First-principles data

BaHfAs2O8 (space group #12) was studied in SevenNet-l3i5+D3(BJ) (machine-learned potential), where its unit cell volume (Z = 2) equals 385.5 Å³.
NaLaTi2O6 (sodium lanthanum titanate) (space group #121) was studied in BLYP, where its unit cell volume (20 atoms) equals 243.8 Å³ and its volume per atom equals 12.19 Å³.
Hg4STe3 (space group Cm) was studied in r2SCAN, where its unit cell volume equals 528.8 Å³ and its number of atoms in the cell equals 16.
Sr2ZnSn2OS6 (space group #113) was studied in revPBE, where its unit cell volume equals 635.3 Å³ and its number of atoms in the cell equals 24.
Within r2SCAN, CaScPt2Zn (space group #119) is found to have a unit cell volume (Z = 2) of 201.3 Å³.
Within PBEsol, Pb5SnS5Te (space group #156) is found to have a unit cell volume (Z = 1) of 325.2 Å³.
Within SevenNet-0 (machine-learned potential), CuGaSSe (space group #9) is found to have a unit cell volume (16 atoms) of 332.2 Å³.
Rh3In (space group #221) was studied in rev-vdW-DF2, where its unit cell volume (4 atoms) equals 60.74 Å³.
Within HSE06, WMoPtNi (space group #47) is found to have a unit cell volume of 56.05 Å³ and a number of atoms in the cell of 4.
Within PBEsol, Ba3B2As4 (space group #19) is found to have a unit cell volume of 1086 Å³ and a number of formula units Z of 4.
Within PBEsol, YMoGe (space group P4/nmm) is found to have a unit cell volume of 115.8 Å³ and a number of atoms in the cell of 6.
ordered Rb0.5Na0.5AgTe (space group #164) was studied in PBEsol, where its unit cell volume (6 atoms) equals 171.3 Å³.
FeCo3 (space group #10) was studied in r2SCAN, where its unit cell volume equals 89.52 Å³ and its number of formula units Z equals 2.
Within r²SCAN+U, Sr15Ni16ZrO48 (space group P1) is found to have a unit cell volume of 962.4 Å³ and a number of formula units Z of 1.
GdScPb (space group I4/mmm) was studied in PBEsol, where its unit cell volume (Z = 4) equals 321.7 Å³.
Within r²SCAN+rVV10, HgSe (mercury selenide) (space group #176) is found to have a unit cell volume (12 atoms) of 415.2 Å³.
TiO2 (titanium dioxide) (space group #227) was studied in PET-MAD-S 1.6+D3(BJ) (machine-learned potential), where its unit cell volume equals 577.4 Å³ and its number of atoms in the cell equals 24.
Within LDA, MoWS4 (space group #187) is found to have a unit cell volume of 101.9 Å³ and a number of formula units Z of 1.
Within r²SCAN+U, ZrV6O8 (space group #121) is found to have a unit cell volume (30 atoms) of 327.3 Å³.
PrN2 (space group #15) was studied in r2SCAN, where its unit cell volume (Z = 4) equals 172.6 Å³.
CsSi2O4(OH) (space group C2/m) was studied in r2SCAN, where its unit cell volume equals 1156 Å³, its number of formula units Z equals 8 and its volume per atom equals 16.06 Å³.
Within PBEsol, Hf6CoGa2 (space group #189) is found to have a unit cell volume (Z = 1) of 166.6 Å³ and a volume per atom of 18.51 Å³.
SrNi2Ge2 (space group #139) was studied in PBE, where its unit cell volume equals 181.6 Å³ and its number of formula units Z equals 2.
YbFe4Ge2 (space group P42/mnm) was studied in PET-OMat-S (machine-learned potential), where its unit cell volume (Z = 2) equals 192.6 Å³.
SrCo2CuO4 (space group #123) was studied in PBEsol, where its unit cell volume equals 103.9 Å³, its number of atoms in the cell equals 8 and its volume per atom equals 12.98 Å³.
Sr3Ga2O6 (space group #139) was studied in r2SCAN, where its unit cell volume (22 atoms) equals 299.0 Å³.
rock salt europium selenide was studied in RPBE, where its unit cell volume equals 240.0 Å³, its number of atoms in the cell equals 8 and its volume per atom equals 30.00 Å³.
Within PET-OMat-S (machine-learned potential), V2PdCu (space group P4/mmm) is found to have a unit cell volume of 53.49 Å³ and a number of formula units Z of 1.
BeAlH5 (space group #4) was studied in r2SCAN, where its unit cell volume (14 atoms) equals 123.5 Å³ and its volume per atom equals 8.820 Å³.
Within HSE06, WTi3C4 (space group #25) is found to have a unit cell volume (Z = 1) of 84.46 Å³ and a volume per atom of 10.56 Å³.
Ti3NO2 (space group #164) was studied in HISS, where its unit cell volume equals 56.71 Å³ and its number of atoms in the cell equals 6.
InGaSe3 (space group #155) was studied in MACE-MPA-0 (machine-learned potential), where its unit cell volume (hexagonal axes) equals 729.6 Å³ and its number of atoms in the cell equals 30.